DFT results

the cadmium lead sulfide CdPbS2 in P4/mmm was studied in r²SCAN, where its unit-cell volume (4 atoms) equals 94.18 Å³ and its volume per atom equals 23.54 Å³.
Within PET-OMAD-S (machine-learned potential), Ga3In2P2As3 in R3m is found to have a cell volume V (hexagonal axes) of 714.2 Å³ and a number of formula units Z of 3.
Ga2In2Se3Te3 in P2/m was studied in rVV10, where its volume of the conventional unit cell (10 atoms) equals 277.1 Å³.
Within r²SCAN, Cu3AsS4 in Pmn21 is found to have a unit cell volume of 289.1 Å³, a number of atoms in the cell of 16 and a volume per atom of 18.07 Å³.
Within PET-OMAD-S (machine-learned potential), ScNbGe in P4/nmm is found to have a conventional cell volume of 111.2 Å³ and a number of formula units Z of 2.
Ag4Cl2IBr in Fmm2 was studied in GFN1-xTB (tight binding), where its unit cell volume equals 982.8 Å³, its number of formula units Z equals 4 and its volume per atom equals 30.71 Å³.
MoReTe4 in P-6m2 was studied in rev-vdW-DF2, where its volume of the unit cell (Z = 1) equals 152.9 Å³.
Within PET-OMat-S (machine-learned potential), the lutetium nickel oxide Lu2NiO4 in Fmmm is found to have a unit cell volume (28 atoms) of 326.4 Å³.
Within GGA-PBEsol, the barium iron ruthenium oxide Ba2FeRuO6 in Fm-3m is found to have a unit cell volume of 502.7 Å³ and a number of formula units Z of 4.
Within r²SCAN+rVV10, the silver neptunium bromide Ag5NpBr12 in P-1 is found to have a unit cell volume (18 atoms) of 511.9 Å³.
the hafnium titanium selenide HfTi4Se10 in P-3m1 was studied in rev-vdW-DF2, where its conventional cell volume (15 atoms) equals 332.9 Å³.
Within r²SCAN+rVV10, AuZnB4C16N16 in C2/m is found to have a unit cell volume of 1167 Å³ and a number of atoms in the cell of 76.
Within r²SCAN+rVV10, In2Sn2Bi in I4/mmm is found to have a conventional cell volume (10 atoms) of 275.2 Å³.
intermetallic HfGa3 in Fmmm was studied in GGA-PBEsol, where its unit cell volume equals 264.5 Å³ and its number of formula units Z equals 4.
intermetallic CrPd3Au in C2/c was studied in r²SCAN (remark: not the ground state), where its conventional cell volume equals 308.4 Å³, its number of formula units Z equals 4 and its volume per atom equals 15.42 Å³.
Within r²SCAN, intermetallic CaScAgSn in F-43m is found to have a volume of the conventional unit cell (16 atoms) of 376.0 Å³ and a volume per atom of 23.50 Å³.
intermetallic BeVMn in Ama2 was studied in CHGNet 0.3.0 (machine-learned potential), where its conventional cell volume equals 255.6 Å³, its number of formula units Z equals 8 and its volume per atom equals 10.65 Å³.
Within r²SCAN, ZnLi2SiC2 in I-42d is found to have a unit-cell volume of 223.4 Å³ and a number of atoms in the cell of 24.
Within r²SCAN+U, the sodium silver chromium oxide Na2AgCr2O8 in P-1 is found to have a unit-cell volume (Z = 1) of 176.8 Å³.
the molybdenum gallium lead carbide Mo4GaPbC2 in P-6m2 was studied in r²SCAN-L, where its unit cell volume equals 116.0 Å³ and its number of atoms in the cell equals 8.
ZrHfSSe3 in Pm was studied in PBE+D3(BJ), where its conventional cell volume (6 atoms) equals 142.2 Å³.
PbZr2C MAX phase was studied in r²SCAN, where its unit cell volume equals 149.4 Å³, its number of atoms in the cell equals 8 and its volume per atom equals 18.68 Å³.
Within BEEF-vdW, intermetallic Mg2AgZn2Hg in C2/m is found to have a volume of the unit cell of 235.0 Å³ and a number of formula units Z of 2.
Within r²SCAN+rVV10, GaSCl in Pmn21 is found to have a unit-cell volume of 140.5 Å³ and a number of formula units Z of 2.
LiIrSe2 in P-3m1 was studied in r²SCAN+D3(BJ)-ATM, where its unit cell volume equals 71.10 Å³, its number of atoms in the cell equals 4 and its volume per atom equals 17.78 Å³.
Within PET-OMAD-S (machine-learned potential), α-GeTe in R3m is found to have a unit cell volume (hexagonal axes, 6 atoms) of 156.5 Å³.
Within MACE-MPA-0 (machine-learned potential), intermetallic WMo5 in P2/m is found to have a conventional cell volume of 94.36 Å³, a number of atoms in the cell of 6 and a volume per atom of 15.73 Å³.
Within r²SCAN, LiZn4P3 in Cm is found to have a conventional cell volume of 273.9 Å³, a number of atoms in the cell of 16 and a volume per atom of 17.12 Å³.
the lithium indium molybdenum oxide LiInMo3O8 in P3m1 was studied in r²SCAN+U, where its conventional cell volume (13 atoms) equals 143.4 Å³.
Within PET-OMat-S (machine-learned potential), SiGe in Pmma is found to have a conventional cell volume of 87.79 Å³, a number of formula units Z of 2 and a volume per atom of 21.95 Å³.
Within r²SCAN, the scandium titanium phosphide ScTiP in P4/nmm is found to have a conventional cell volume of 99.78 Å³ and a number of atoms in the cell of 6.
Within rev-vdW-DF2, SbSe2 in C2/m is found to have a unit cell volume of 647.5 Å³, a number of atoms in the cell of 24 and a volume per atom of 26.98 Å³.